Calculated properties

r²SCAN predicts that HfFeNaS3 (space group P-1, #2) has a conduction-band effective mass along a of 0.49 mₑ, an electron mass parallel to the b-axis of 1.1 mₑ and an effective mass of electrons along the ab-plane normal of 35 mₑ.

PBE0 predicts that 3C-SiC has a stiffness matrix element C33 of 418 GPa, a stiffness matrix element C44 of 261 GPa and a stiffness matrix element C66 of 261 GPa. Experiment gives it a C44 of 256 GPa (β, single crystal, 298 K).

r²SCAN gives the 99Ru Mössbauer spectrum of Nd3RuO7 (space group Amm2) an isomer shift (IS) at the Ru site relative to Ru metal of 0.03 mm/s, a Mössbauer quadrupole coupling of ruthenium of 0.64 mm/s, a Vzz(Ru) of 8.22 ×10²¹ V/m² and an EFG asymmetry (Ru) of 0.07.

r2SCAN+rVV10 shifted to the HSE06 gap predicts that C16H12I2N4 (space group P2_1/c, #14) has a calculated onset energy in excess of the band gap Eg of 0.02 eV, a direct optical absorption coefficient α at λ = 589 nm of 0.00 per μm and an ideal PCE at 0.5 μm absorber thickness (direct transitions only) of 14.8 %.

r2SCAN and HSE06 gives RhBaTeO6 (space group P312, #149) an optical dielectric constant of 4.02, a phonon contribution to the static permittivity of 6.44, a real part of the refractive index of 2.00, a birefringence Δn of 0.348, a below-bandgap Fresnel reflectance of 0.112 and an αe of 16.5 Å³ per formula unit.

r2SCAN+SOC gives Zn2Rh4FeZr (space group P4/mmm, #123) an orbital moment μL of Zr for spins parallel to the c axis of -0.001 μB and an orbital moment of Zr for a-axis magnetisation of -0.003 μB.

r2SCAN+rVV10 predicts that ZnDyCsSe3 (space group Cmcm, #63) has a size of the Zn NMR quadrupolar coupling CQ of 11.1 MHz and a max. NQR freq. (Zn) of 3.31 MHz.

r²SCAN gives Sr6ScGaB6O18 (space group R-3, #148) a % change in a per 1% change in cell volume of 0.40 and a percent c-axis strain at 1% volumetric strain of 0.20.

r2SCAN+rVV10 predicts that C11H7ClFN3O (space group Cc, #9) has a m*h,∥c of 3.2 mₑ and a hole effective mass along b of 3.5 mₑ.

HSE06 predicts that KAgY2Br8 (space group P2/m) has a calculated Eg^dir of 3.83 eV and a calculated band gap with SOC of 3.77 eV.

r2SCAN+U gives MoFe2Sr3O9 (space group P-3m1, #164) an electron effective mass for density of states calculations of 3.3 mₑ, an effective density of states in the conduction band at room temperature of 1.5e+20 cm^-3, an energy separation to the next conduction band of the same spin of 0.05 eV, a hole mass of 1.1 mₑ, a DOS effective mass m*_DOS (holes) of 3.4 mₑ and an effective valence band density of states (300 K) of 1.6e+20 cm^-3.

r²SCAN gives GaYb2AsO6 (space group C2/m, #12) a resistivity–mean free path product along the worst axis of 39.2 ×10⁻¹⁶ Ω m².

PBEsol+DMFT at 600 K with a fixed double counting gives Co7Mn (space group Fm-3m, #225) a smaller of the magnetic-ion shares of the valence and conduction band edge states in DMFT, taken as 0 when no gap exists or a wide band sets it of 0.00 %.

r²SCAN gives Ca2Ag9In (space group R-3m) a bandwidth of hyperbolic dispersion of 0.00 eV and an average interband ε₂ between 800 and 2500 nm of 55.

r2SCAN+rVV10 gives CsAg3Br6 (space group P1) a mean Bader charge on cesium atoms of 0.85 e, a mean Bader charge on silver atoms of 0.61 e and a mean Bader charge on bromine atoms of -0.44 e.

r2SCAN+rVV10 gives C3H10N2O3 (space group P2_1/c, #14) a mean Bader atomic volume of carbon of 6.3 Å3, a mean Bader atomic volume of hydrogen of 3.8 Å3, a mean Bader atomic volume of oxygen of 16.7 Å3 and a mean Bader atomic volume of nitrogen of 13.0 Å3.

r²SCAN gives Pd5Te4 (space group Pmm2, #25) a majority-minus-minority spin polarisation of the current of 0.00 %, a lowest intraband plasma frequency over all polarization directions of 2.77 eV, an intraband plasma frequency maximised over crystal directions of 3.65 eV, a ρ × λ of 17.1 10⁻¹⁶ Ω m², a ρλ along the best axis of 13.4 10⁻¹⁶ Ω m² and a ρλ figure of merit along the least favorable axis of 20.8 10⁻¹⁶ Ω m².

r2SCAN with HSE06 band edges predicts that Y vacancy in Y2SiO5 (space group P21/c) (site 4e at 0.03 0.13 0.23) has a (2-/3-) defect level above the top of the valence band of 2.17 eV and a (2-/3-) defect level below the bottom of the conduction band of 4.35 eV.

r²SCAN predicts that the (110) surface of Sr2Rh3Sb4 (space group Fmmm) (10.3 Å film) has a surface energy σ of 0.88 J m-2.

GGA-PBEsol gives NbCrBa2O6 (space group Fm-3m, #225) ([111] axis strained uniaxially by +0.8%) (remark: not the ground state) a net magnetization of 0.30 Bohr magnetons per atom.

LDA gives a free-standing 2D crystal of ScTeCl (remark: doubtful) a VBM depth below vacuum of 5.48 eV.

revPBE0 gives Au2SiSe3 (space group Cmc2_1, #36) a calculated bandgap of 2.88 eV.

GFN1-xTB (tight binding) predicts that Ge7Si2C (space group R3m, #160) (under an applied pressure of 12 GPa) has a DOS within ~0.2 eV of EF of 0.104 states/eV per atom.

r²SCAN gives AuNiSe2 (space group P6_3/mmc, #194) a Vzz(Ni) of 2.47 ×10²¹ V/m², an EFG asymmetry (Ni) of 0.00, a size of the Ni NMR quadrupolar coupling CQ of 9.69 MHz, a max. NQR freq. (Ni) of 4.85 MHz, a Vzz(Se) of 3.04 ×10²¹ V/m² and an EFG asymmetry (Se) of 0.00.